According to DFT (PBEsol), AlVO4 in F-43m has a lowest optical phonon at the zone centre (negative if imaginary) of 25.88 cm⁻¹.
According to r2SCAN meta-GGA, Pb6S5Se in C2/m, No. 12 has a lowest optical phonon at the zone centre (negative if imaginary) of 24.69 cm⁻¹.
At the DFT (PBEsol) level, MgAl2Se4 in I-42m, No. 121 shows a lowest optical phonon at the zone centre (negative if imaginary) of 85.44 cm⁻¹, a mean electronic relative permittivity of 5.754, a mean lattice thermal conductivity at 300 K of 9.592 W/(m K), a lattice thermal conductivity across the c axis at 300 K of 11.80 W/(m K), a lattice thermal conductivity along the c axis at 300 K of 5.170 W/(m K) and a mean lattice thermal conductivity at 300 K with a single isotope of each element of 10.03 W/(m K).
According to DFT (PBEsol), LiLa2AuO2Te2 in P-4m2 (+1.5% biaxial strain in the (001) plane) has a lowest optical phonon at the zone centre (negative if imaginary) of 36.93 cm⁻¹.
According to HSEsol, Sc3ZnAl2 in P4/mmm, No. 123 (+3% (110) biaxial strain, out-of-plane dimension fixed) has a lowest optical phonon at the zone centre (negative if imaginary) of 111.7 cm⁻¹.
According to HISS, LiSr2LaSe4 in P2/m, No. 10 has a lowest optical phonon at the zone centre (negative if imaginary) of -63.00 cm⁻¹.
According to MACE-MPA-0 (machine-learned potential), Ta2RuAl in Immm, No. 71 has a lowest optical phonon at the zone centre (negative if imaginary) of 100.1 cm⁻¹.
At the r2SCAN meta-GGA level, NbIr in P4/mmm, No. 123 (ε_[100] = -1.5%, uniaxial) shows a lowest optical phonon at the zone centre (negative if imaginary) of 148.9 cm⁻¹.
According to PET-OMAD-S (machine-learned potential), ordered In0.2Al0.8P in I-4, No. 82 has a lowest optical phonon at the zone centre (negative if imaginary) of 100.7 cm⁻¹, a mean lattice thermal conductivity at 300 K of 21.59 W/(m K), a lattice thermal conductivity across the c axis at 300 K of 22.39 W/(m K), a lattice thermal conductivity along the c axis at 300 K of 19.99 W/(m K) and a mean lattice thermal conductivity at 300 K with a single isotope of each element of 21.62 W/(m K).
At the MACE-MPA-0 (machine-learned potential) level, Zn4SbPN6 in Cm, No. 8 shows a lowest optical phonon at the zone centre (negative if imaginary) of 109.2 cm⁻¹.
At the HSE06 hybrid DFT level, NiSnF6 in R-3, No. 148 (ε_[0001] = -1%, uniaxial) shows a lowest optical phonon at the zone centre (negative if imaginary) of 95.47 cm⁻¹.
According to rVV10, NbNi2Fe in P4/mmm has a lowest optical phonon at the zone centre (negative if imaginary) of 149.9 cm⁻¹.
According to HSE06 hybrid DFT, SrAgCuGe2 in I-4m2 has a lowest optical phonon at the zone centre (negative if imaginary) of 61.53 cm⁻¹.
According to r²SCAN+D3(BJ), wurtzite AlN in P63mc (+3.38% shear strain between [0001] and [11-20]) has a lowest optical phonon at the zone centre (negative if imaginary) of 248.9 cm⁻¹, a mean electronic relative permittivity of 4.192 and a long-wavelength refractive index (mean over directions) of 2.047. Experiment gives unstrained AlN (P63mc) an electronic permittivity of 4.6 and a refractive index of 2.15 (infrared).
At the DFT (PBEsol) level, PdNi2Ga in P4/mmm, No. 123 (+0.8% biaxial strain parallel to (110)) shows a lowest optical phonon at the zone centre (negative if imaginary) of 120.8 cm⁻¹.
At the SevenNet-l3i5 (machine-learned potential) level, ordered Sn0.5Ge0.5P in I-42d, No. 122 (remark: doubtful: it relaxed to a cell whose proportions differ from the given one's by over 8%) shows a lowest optical phonon at the zone centre (negative if imaginary) of -28.73 cm⁻¹.